First-principles data

Calculations on monoclinic europium uranium iodide EuUI6 in C2/c with r2SCAN+rVV10 yield a volume of the unit cell of 1443 Å³ and a number of atoms in the cell of 32.
Calculations on NaTaO3 in R3c with r2SCAN+rVV10 yield a unit cell volume (hexagonal axes) of 351.6 Å³, a number of atoms in the cell of 30 and a volume per atom of 11.72 Å³.
Calculations on rhombohedral bismuth selenide Bi2Se3 in R-3m with LDA yield a unit cell volume (hexagonal axes, 15 atoms) of 407.9 Å³.
With r2SCAN, we obtain for Cr3CN2 in Immm a unit-cell volume of 106.9 Å³, a number of formula units Z of 2 and a volume per atom of 8.910 Å³.
With PET-OMat-S+D3(BJ) (machine-learned potential), we obtain for tetragonal cesium indium chloride CsInCl4 in P4_2/nmc a volume of the unit cell of 453.8 Å³ and a number of atoms in the cell of 12.
Calculations on hexagonal GaN with LDA yield a unit cell volume (Z = 2) of 44.89 Å³ and a volume per atom of 11.22 Å³.
Calculations on cubic intermetallic La2CoAl6 in Fm-3m with PBE yield a unit cell volume of 718.6 Å³ and a number of atoms in the cell of 36.
With r2SCAN+U, we obtain for tetragonal silver lead iron fluoride AgPbFeF6 in P4_2nm a unit cell volume (18 atoms) of 289.4 Å³.